First-principles data

Q: What does r2SCAN meta-GGA give for ZrCoZnGa<sub>4</sub> [P4/mmm, tetragonal] (ISPIN = 1)?
A: The calculated density is 7.50 g/cm³, the cohesive energy of the solid is 3.76 eV atom⁻¹ and the electronic density of states at the Fermi level N(E<sub>F</sub>) is 0.27 per eV per atom.

Q: What does r2SCAN+U give for spinel Ni<sub>3</sub>O<sub>4</sub>?
A: The calculated density is 5.84 g/cm³, the energy relative to competing phases is 38 meV/atom and the electronic density of states at the Fermi level N(E<sub>F</sub>) is 0.39 per eV per atom.

Task: estimate the r2SCAN+D4 result for SbBr<sub>4</sub>Cl [P-1, triclinic].
Answer: calculated density 4.13 g/cm³ and energy relative to competing phases 13 meV/atom

Task: estimate the r2SCAN meta-GGA result for SrRu<sub>2</sub>B<sub>2</sub> [I4/mmm, tetragonal].
Answer: calculated density 6.17 g/cm³, cohesive energy of the solid 5.76 eV atom⁻¹ and electronic density of states at the Fermi level N(E<sub>F</sub>) 0.419 per eV per atom

Task: estimate the r2SCAN meta-GGA result for YNb<sub>2</sub>Os<sub>3</sub> [P4/mmm, tetragonal].
Answer: calculated density 13.36 g/cm³, energy relative to competing phases 53 meV/atom, cohesive energy of the solid 7.15 eV atom⁻¹ and electronic density of states at the Fermi level N(E<sub>F</sub>) 0.31 per eV per atom

Task: estimate the r2SCAN+rVV10 result for BiAlB2S6 [P1].
Answer: calculated density 3.13 g/cm³, energy relative to competing phases 82 meV/atom and cohesive energy of the solid 4.32 eV atom⁻¹

Task: estimate the r2SCAN+rVV10 result for NaIn<sub>3</sub>S<sub>4</sub> [I422, tetragonal].
Answer: calculated density 4.39 g/cm³, energy relative to competing phases 128 meV/atom and cohesive energy of the solid 3.46 eV atom⁻¹

Q: What does r2SCAN+rVV10 give for TlRhSn<sub>2</sub>S<sub>6</sub> [C2/m, monoclinic]?
A: The calculated density is 4.78 g/cm³, the energy relative to competing phases is -36 meV/atom and the cohesive energy of the solid is 3.95 eV atom⁻¹.

Task: estimate the r2SCAN+U result for Y<sub>2</sub>MnFeO<sub>6</sub> [P2<sub>1</sub>/c, monoclinic].
Answer: calculated density 5.64 g/cm³ and energy relative to competing phases 5 meV/atom

Task: estimate the r2SCAN meta-GGA result for BaLu<sub>2</sub>O<sub>4</sub> [Fd-3m, cubic].
Answer: calculated density 7.81 g/cm³ and cohesive energy of the solid 6.68 eV atom⁻¹

Task: estimate the r2SCAN meta-GGA result for Nb<sub>5</sub>Pt<sub>3</sub>B [P6<sub>3</sub>/mcm, hexagonal].
Answer: calculated density 12.35 g/cm³, energy relative to competing phases 43 meV/atom, cohesive energy of the solid 6.80 eV atom⁻¹ and electronic density of states at the Fermi level N(E<sub>F</sub>) 0.74 per eV per atom

Task: estimate the r2SCAN meta-GGA result for Cs<sub>2</sub>Mn<sub>3</sub>S<sub>4</sub> [Ibam, orthorhombic].
Answer: calculated density 3.89 g/cm³, energy relative to competing phases -88 meV/atom and cohesive energy of the solid 3.87 eV atom⁻¹
In the lab, it shows a density of 3.83 g/cm³ (orthorhombic, single crystal, pycnometry).

Task: estimate the r2SCAN+D4 result for ScSeCl [Pmmn].
Answer: calculated density 3.54 g/cm³ and energy relative to competing phases 13 meV/atom

Task: estimate the r2SCAN+rVV10 result for TlInGe<sub>2</sub>Se<sub>6</sub> [P1, triclinic].
Answer: calculated density 5.57 g/cm³, energy relative to competing phases -13 meV/atom and cohesive energy of the solid 3.39 eV atom⁻¹

Q: What does r2SCAN meta-GGA give for PtCuBe2 [P21]?
A: The calculated density is 10.50 g/cm³, the energy relative to competing phases is 86 meV/atom and the electronic density of states at the Fermi level N(E<sub>F</sub>) is 0.32 per eV per atom.

Task: estimate the r2SCAN+rVV10 result for CsBeVO4 [F-43m].
Answer: calculated density 3.74 g/cm³, energy relative to competing phases 8 meV/atom and cohesive energy of the solid 5.72 eV atom⁻¹

Q: What does DFT (PBEsol) give for cubic aluminum phosphide (under uniaxial strain of -2% in the [001] direction)?
A: The calculated density is 2.365 g/cm³, the mean nearest-neighbor separation is 2.364 angstrom, the shortest Al nearest-neighbour distance is 2.364 angstrom, the d<sub>max</sub> from Al to its first coordination shell is 2.364 angstrom and the mean transverse strain ε<sub>trans</sub> is 0.699 %.
In experiments on unstrained AlP (F-43m), the density is 2.38 g/cm³ (298 K).

Q: What does r2SCAN+rVV10 give for MgTeO4 [Pnc2]?
A: The calculated density is 5.50 g/cm³, the energy relative to competing phases is 21 meV/atom and the cohesive energy of the solid is 4.44 eV atom⁻¹.

Q: What does DFT (PBE) give for CsI [Fm-3m]?
A: The calculated density is 3.56 g/cm³, the energy relative to competing phases is -817 meV/atom and the cohesive energy of the solid is 2.59 eV atom⁻¹.
In the lab, CsI (Pm-3m) shows a cohesive energy of 2.7 eV per atom (from formation heats). In the lab, CsI (cubic, Pm-3m) shows a density of 4.51 g/cm³ (298 K).

Task: estimate the r2SCAN meta-GGA result for TbAgS<sub>2</sub> [P-42<sub>1</sub>m, tetragonal].
Answer: calculated density 6.24 g/cm³ and energy relative to competing phases -16 meV/atom

Q: What does DFT (PBE) give for Cs<sub>2</sub>PtHg [Fm-3m, cubic]?
A: The calculated density is 6.98 g/cm³, the energy relative to competing phases is 132 meV/atom and the cohesive energy of the solid is 1.79 eV atom⁻¹.

Q: What does r2SCAN meta-GGA give for lithium manganese oxide [Imma, orthorhombic]?
A: The calculated density is 4.31 g/cm³ and the cohesive energy of the solid is 4.92 eV atom⁻¹.
In the lab, LiMn2O4 (spinel, Fd-3m) shows a density of 4.2 g/cm³ (theoretical density).

Task: estimate the r2SCAN+U result for RhMoF<sub>6</sub> [R-3, rhombohedral].
Answer: calculated density 5.09 g/cm³ and energy relative to competing phases 8 meV/atom

Q: What does r2SCAN+rVV10 give for Ta<sub>4</sub>TeBr [P4mm, tetragonal]?
A: The calculated density is 12.21 g/cm³, the energy relative to competing phases is 203 meV/atom, the cohesive energy of the solid is 6.39 eV atom⁻¹ and the electronic density of states at the Fermi level N(E<sub>F</sub>) is 0.42 per eV per atom.

Task: estimate the r2SCAN meta-GGA result for potassium trichloride [P2/m, monoclinic].
Answer: calculated density 1.85 g/cm³ and cohesive energy of the solid 2.36 eV atom⁻¹

Q: What does r2SCAN meta-GGA give for NaLiSr<sub>2</sub>F<sub>6</sub> [Fm-3m, cubic]?
A: The calculated density is 4.32 g/cm³, the energy relative to competing phases is 156 meV/atom and the cohesive energy of the solid is 4.76 eV atom⁻¹.

Task: estimate the r2SCAN meta-GGA result for LaNiIr<sub>4</sub> [P-6m2, hexagonal].
Answer: calculated density 15.67 g/cm³, energy relative to competing phases 15 meV/atom, cohesive energy of the solid 6.59 eV atom⁻¹ and electronic density of states at the Fermi level N(E<sub>F</sub>) 0.80 per eV per atom

Task: estimate the r2SCAN+rVV10 result for rocksalt cesium fluoride.
Answer: calculated density 4.79 g/cm³, energy relative to competing phases -359 meV/atom and cohesive energy of the solid 3.75 eV atom⁻¹
In the lab, CsF (Fm-3m) shows a density of 4.65 g/cm³ and a cohesive energy of 171.5 kcal/mol, or 3.718 eV per atom.

Task: estimate the r2SCAN+U result for Li<sub>2</sub>Fe<sub>2</sub>MoO<sub>5</sub> [C2/m, monoclinic].
Answer: calculated density 5.18 g/cm³ and energy relative to competing phases 34 meV/atom

Q: What does r2SCAN+rVV10 give for Th<sub>3</sub>Si<sub>4</sub>Cl<sub>2</sub> [P-3m1, trigonal]?
A: The calculated density is 7.01 g/cm³, the cohesive energy of the solid is 5.75 eV atom⁻¹ and the electronic density of states at the Fermi level N(E<sub>F</sub>) is 0.40 per eV per atom.

Q: What does r2SCAN+rVV10 give for Cs2ThBr6 [P-3m1]?
A: The calculated density is 4.79 g/cm³, the energy relative to competing phases is -74 meV/atom and the cohesive energy of the solid is 3.96 eV atom⁻¹.

Task: estimate the DFT (PBE) result for Li<sub>2</sub>(BF<sub>4</sub>)F [P4<sub>2</sub>22, tetragonal].
Answer: calculated density 1.44 g/cm³, energy relative to competing phases 16 meV/atom and cohesive energy of the solid 4.86 eV atom⁻¹